First-principles data

## Tl5CrMg2B2 [P4/mbm, No. 127]
DFT-PBE results
energy of formation: 0.7 eV per atom

## InKS [P2_1/m, No. 11]
RPA@r²SCAN results
energy of formation: -0.9 eV per atom